DFT results

Compound  Symmetry  Case  Theory  Remark  Result
monoclinic potassium thiotellurite (K₂TeS₃)  P2₁/c, monoclinic  CB electrons  HSE06 with spin–orbit coupling  -  maximum S²σ/τ at 300 K 17 ×10¹⁰ W/(m K² s); maximum S²σ/τ at 600 K 23 ×10¹⁰ W/(m K² s); maximum S²σ/τ at 900 K 26 ×10¹⁰ W/(m K² s)
tetragonal Cu₂BeSnTe₄  I4̄, tetragonal  p-type conduction  HSE06 with spin–orbit coupling  -  maximum S²σ/τ at 300 K 5.0 ×10¹⁰ W/(m K² s); maximum S²σ/τ at 600 K 17 ×10¹⁰ W/(m K² s); maximum S²σ/τ at 900 K 34 ×10¹⁰ W/(m K² s)
orthorhombic SrCaZr₂O₆  Cmmm, orthorhombic  CB electrons  r²SCAN with spin–orbit coupling  -  maximum S²σ/τ at 300 K 8.1 ×10¹⁰ W/(m K² s); maximum S²σ/τ at 600 K 24 ×10¹⁰ W/(m K² s); maximum S²σ/τ at 900 K 44 ×10¹⁰ W/(m K² s)
monoclinic zinc azide (Zn(N₃)₂)  P2₁/c, monoclinic  CB electrons  HSE06 with spin–orbit coupling  The electrons are so heavy that they may hop rather than move in bands, which the calculation assumes  maximum S²σ/τ at 300 K 8.5 ×10¹⁰ W/(m K² s); maximum S²σ/τ at 600 K 12 ×10¹⁰ W/(m K² s); maximum S²σ/τ at 900 K 14 ×10¹⁰ W/(m K² s)
monoclinic Y₂Mo₄O₁₅  P2₁/c, monoclinic  CB electrons  HSE06 with spin–orbit coupling  -  maximum S²σ/τ at 300 K 3.2 ×10¹⁰ W/(m K² s)
rhombohedral Zn₃BeS₄  R3m, rhombohedral  p-type conduction  r²SCAN with spin–orbit coupling  -  maximum S²σ/τ at 300 K 8.4 ×10¹⁰ W/(m K² s); maximum S²σ/τ at 600 K 21 ×10¹⁰ W/(m K² s); maximum S²σ/τ at 900 K 42 ×10¹⁰ W/(m K² s)
cadmium thiogallate (CdGa₂S₄)  -  p-type conduction  HSE06 with spin–orbit coupling  -  maximum S²σ/τ at 300 K 23 ×10¹⁰ W/(m K² s); maximum S²σ/τ at 600 K 48 ×10¹⁰ W/(m K² s); maximum S²σ/τ at 900 K 61 ×10¹⁰ W/(m K² s)
monoclinic C₇H₆CuIN₄  C2, monoclinic  CB electrons  HSE06 with spin–orbit coupling  The electrons are so heavy that they may hop rather than move in bands, which the calculation assumes  maximum S²σ/τ at 300 K 8.6 ×10¹⁰ W/(m K² s); maximum S²σ/τ at 600 K 7.3 ×10¹⁰ W/(m K² s); maximum S²σ/τ at 900 K 6.0 ×10¹⁰ W/(m K² s)